* Ti2MoPd (#123): MS1 unit cell volume (4 atoms) 62.48 Å³
* SrCuInS3 (#63): DFT (r2SCAN) unit cell volume (24 atoms) 500.5 Å³
* Sc5GaN6 (P-6m2): DFT (PBEsol) unit cell volume (12 atoms) 153.5 Å³
* cubic hafnium oxide: DFT (LDA) unit cell volume 123.8 Å³, number of formula units Z 4
* PdRuGe (#194): DFT (r2SCAN) unit cell volume 85.78 Å³, number of atoms in the cell 6
* YCu (#221): DFT (PBEsol) unit cell volume 40.27 Å³, number of formula units Z 1
* NaSc2O4H (#164): DFT (r2SCAN) unit cell volume (8 atoms) 86.56 Å³
* zinc selenite (ZnSeO3) (#61): PET-OMATPES (a learned potential that was trained on r2SCAN), at its own relaxed structure and not DFT's unit cell volume 538.0 Å³, number of atoms in the cell 40
* NaLi2N9 (#12): optPBE-vdW unit cell volume 292.1 Å³, number of atoms in the cell 24
* Ni9Al2Si (#123): DFT (r2SCAN) unit cell volume 129.0 Å³, number of formula units Z 1
* Cd2Hg2SSe3 (Pm): DFT (PBEsol) unit cell volume 222.0 Å³, number of formula units Z 1
* BiScO3 (I4/mcm): DFT (PBE) unit cell volume 267.2 Å³, number of atoms in the cell 20, volume per atom 13.36 Å³
* KBC (#194): DFT (PBEsol) unit cell volume (6 atoms) 67.84 Å³, volume per atom 11.31 Å³
* anti-ThCr2Si2-type Er2BiO2: DFT (r2SCAN) unit cell volume (Z = 2) 204.5 Å³, volume per atom 20.45 Å³
* ZnAlSbS (R3m): DFT (r2SCAN) unit cell volume (hexagonal axes, 12 atoms) 296.6 Å³
* B20 rhodium germanide (#198): SevenNet-l3i5 (machine-learned potential) unit cell volume 120.7 Å³, number of atoms in the cell 8, volume per atom 15.09 Å³
* Ga3BP4 (#160): DFT (r2SCAN) unit cell volume (hexagonal axes, 24 atoms) 434.5 Å³
* NiVO(OH)4·H2O (#1): DFT (PBEsol) unit cell volume (Z = 1) 97.86 Å³
* AlAgTe2 (#113): DFT (r2SCAN) unit cell volume 208.4 Å³, number of formula units Z 2, volume per atom 26.05 Å³
* MnFeB (#12): DFT (r2SCAN) unit cell volume 113.2 Å³, number of formula units Z 4
* Cd3HgTe4 (#221): WC unit cell volume 215.6 Å³, number of formula units Z 1
* LiSbS2 (#141): WC unit cell volume 315.0 Å³, number of atoms in the cell 16
* inverse perovskite Sr3PbO: PBE+D3(BJ) unit cell volume (Z = 1) 139.3 Å³
* WSb2 (#58): DFT (PBEsol) unit cell volume 135.3 Å³, number of atoms in the cell 6, volume per atom 22.56 Å³
* FeRu2Ir (Pnma): DFT (r2SCAN) unit cell volume (16 atoms) 212.8 Å³
* Cs2SrSn2Se3S (#8): DFT (r2SCAN) unit cell volume (Z = 2) 626.9 Å³
* Zr3Ge3N8 (#5): DFT (PBE) unit cell volume 365.0 Å³, number of formula units Z 2, volume per atom 13.04 Å³
* Ba3Ga2Ge4 (#141): DFT (r2SCAN) unit cell volume (36 atoms) 1012 Å³, volume per atom 28.12 Å³
* B11 TiCu: DFT (PBE) unit cell volume 57.81 Å³, number of formula units Z 2
* WTi4C5 (R3m): DFT (r2SCAN) unit cell volume (hexagonal axes) 345.5 Å³, number of formula units Z 3
* NbPb4Se2 (P3m1): r2SCAN+rVV10 unit cell volume 188.1 Å³, number of atoms in the cell 7
* Y3NiIn5 (#189): hybrid DFT (HSE06) unit cell volume 211.0 Å³, number of atoms in the cell 9